According to r2SCAN shifted to the HSE06 gap, chalcopyrite-type CuPN2 has a direct absorption edge (α = 1 μm⁻¹) of 3.84 eV, a theoretical offset of the absorption onset above the band gap of 0.55 eV, a direct absorption edge (α = 10 μm⁻¹) of 4.61 eV, an absorption coefficient at 589 nm from direct transitions of 0.00 per μm and an ideal PCE at 0.5 μm absorber thickness (direct transitions only) of 0.2 %.
At the r2SCAN+rVV10 level, hexagonal AuSn (0001)/hexagonal BN (0001) shows a shortest nearest-neighbour distance across the interface of 3.05 Å and an interface dipole Δ of 0.797 eV.
According to r2SCAN+rVV10, C20H26O16Zn2 in P-1 has an E_hull of 138 meV atom⁻¹, an E_coh of 4.78 eV atom⁻¹ and a volumetric mass density of 1.92 g/cc.
At the r2SCAN+rVV10 shifted to the HSE06 gap level, La12Sn5S28 in P1 shows a theoretical offset of the absorption onset above the band gap of 0.12 eV, a direct absorption edge (α = 10 μm⁻¹) of 3.42 eV, an absorption coefficient at 589 nm from direct transitions of 0.00 per μm and an ideal PCE at 0.5 μm absorber thickness (direct transitions only) of 10.2 %.
According to DFT (r2SCAN), trüstedtite (Ni3Se4) has an E_form of -0.36 eV atom⁻¹.
At the r2SCAN+rVV10 level, InTaF8 in C2 shows an E_form of -3.18 eV atom⁻¹.
According to r2SCAN with spin–orbit coupling, ZnAl2B28 in P1 (remark: The undoped crystal's own electrons and holes change the coefficient by 10 μV/K or more up to 10¹⁹ per cm³ at 900 K, and the second set's often at heavier doping and lower temperature too. Those values hang on the gap, and on giving electrons and holes the same relaxation time. r2SCAN usually makes a gap too narrow. HSE06 gives these bands a gap of 1.27 eV) has a thermopower S (undoped, T = 600 K) of -39 μV/K and a thermopower S (undoped, T = 900 K) of -36 μV/K.
At the r2SCAN+rVV10 level, CaCuCrTe3 in P21/m shows a shear elastic modulus of 23.1 GPa, a modulus of elasticity in tension of 59.6 GPa, a Poisson ratio of 0.29, a volumetric mass density of 5.96 g/cc, a K of 45.6 GPa and a universal elastic anisotropy index of 1.4.
At the DFT (r2SCAN) level, KNd2NbO6 in C2/m (at 300 kelvin) shows a 100 × F_cubic/F_harmonic at classical thermal displacements of 15, a four-phonon scattering as a percentage of all scattering of heat-carrying phonons of 4 and a percentage contribution of tunneling to thermal conductivity of 10.
At the DFT (r2SCAN) level, Zr6FeTe2 in P-62m shows a D(EF) with spin-orbit interaction of 0.59 per eV per atom.
At the r2SCAN+rVV10 level, C15 NdMg2 (111)/rhombohedral CaCN2 (11-20) shows a shortest nearest-neighbour distance across the interface of 2.60 Å and an interface dipole Δ of 1.35 eV.
According to r2SCAN+rVV10, amorphous Ge34Se42Te24 (remark: a learned potential made the glass) has a harmonic cV at 100 K of 0.200 J/g·K, a harmonic cV at 150 K of 0.236 J/g·K, a harmonic cV at 200 K of 0.254 J/g·K, a harmonic cV at 250 K of 0.263 J/g·K, a harmonic cV at 300 K of 0.268 J/g·K and a harmonic cV at 400 K of 0.274 J/g·K.
At the DD-RSH-CAM level, As on Al's site in Ga7AlAs8 in F-43m (remark: further charges may be stable) shows an E(2+/1+) - E_VBM of 0.55 eV, an E_CBM - E(2+/1+) of 1.09 eV, an E(1+/0) - E_VBM of 0.97 eV and an E_CBM - E(1+/0) of 0.67 eV.
At the DFT (r2SCAN) level, MnIr2 in I41/amd shows a net spin moment of 0.00 μB per atom.
At the DFT (r2SCAN) level, A15 Nb3Te shows an average volume of niobium atoms by Bader partitioning of 16.6 Å3 and an average volume of tellurium atoms by Bader partitioning of 23.5 Å3.
At the DFT (r2SCAN) level, Ba2AgAu4Ga3 in P-4m2 shows an occupation n_4s per Ga atom of 1.6, an occupied Ga 4s band center relative to the Fermi level of -6.16 eV, an occupation n_4p per Ga atom of 2.5 and an occupied Ga 4p band center relative to the Fermi level of -2.88 eV.